| Formula | Space group | System | Functional | Result |
|---|---|---|---|---|
| orthorhombic CoPdNi4 | Cmmm | biaxial ε∥ = +0.75%, (001) plane | PET-OMat-S (machine-learned potential) | lowest q = 0 optical phonon frequency ν_opt (minus sign if imaginary) 140.1 cm^-1 |
| tetragonal Ti2TaVGe2 | P-4m2 | constrained to the Ti2ZrVGe2 lattice | PBEsol | lowest q = 0 optical phonon frequency ν_opt (minus sign if imaginary) 108.4 cm^-1 |
| Mg2ZrCu | I4/mmm | - | HSE06 | lowest q = 0 optical phonon frequency ν_opt (minus sign if imaginary) 82.96 cm^-1 |
| tetragonal CdSnZn2Te4 | I-4 | -0.75% axial strain in the [001] direction | PET-OMat-S (machine-learned potential) | lowest q = 0 optical phonon frequency ν_opt (minus sign if imaginary) 41.05 cm^-1 |
| cubic Al3BN4 | P-43m | P = 6 GPa | r2SCAN | lowest q = 0 optical phonon frequency ν_opt (minus sign if imaginary) 351.6 cm^-1; one-third of the trace of the high-frequency dielectric tensor 4.454; static refractive index n(0) averaged over directions 2.111; optical birefringence (extraordinary minus ordinary) 0.000 |
| monoclinic Cu5Sn | C2/m | - | PBEsol | lowest q = 0 optical phonon frequency ν_opt (minus sign if imaginary) 87.75 cm^-1 |
| orthorhombic TaW3Rh2 | Cmmm | - | PET-OMat-S (machine-learned potential) | lowest q = 0 optical phonon frequency ν_opt (minus sign if imaginary) 52.98 cm^-1 |
| monoclinic InAl3P2As2 | Cm | - | r2SCAN | lowest q = 0 optical phonon frequency ν_opt (minus sign if imaginary) 67.94 cm^-1 |